First-principles data

## SnPbRb2Sb2 (P3m1)
r2SCAN+rVV10 results
enthalpy of formation: -0.42 eV per atom

## Ni3Mg2Si2 (Pmma)
r²SCAN results
enthalpy of formation: -0.41 eV per atom

## Ca2AlBiO6 (I4/m)
PBEsol results
enthalpy of formation: -2.35 eV per atom

## TbS2H (P21/m)
r2SCAN+rVV10 results
enthalpy of formation: -1.59 eV per atom

## TiRuTeO7 (C2)
r2SCAN+rVV10 results
enthalpy of formation: -1.77 eV per atom

## C15 Co2Ta
PBE0 results
enthalpy of formation: -0.03 eV per atom

## Ga4ZnPt3Ca2 (P-4m2)
r²SCAN results
enthalpy of formation: -0.82 eV per atom

## gadolinium vanadate (GdVO4) (P4/nbm)
PBEsol results
enthalpy of formation: -2.99 eV per atom

## molybdenum digermanide (MoGe2) (P6222)
PET-OMAD-S (machine-learned potential) results
enthalpy of formation: -0.23 eV per atom

## Sn2MgSrLi (I-4m2)
r²SCAN results
enthalpy of formation: -0.56 eV per atom

## barium hexafluorosilicate (BaSiF6) (Fm-3m)
PBEsol results
enthalpy of formation: -3.54 eV per atom
experiment: BaSiF6 (R-3m): formation enthalpy = -677.42 kcal/mol, or -3.672 eV/atom

## ZnMg11P4N4 (P1)
r²SCAN results
enthalpy of formation: -0.82 eV per atom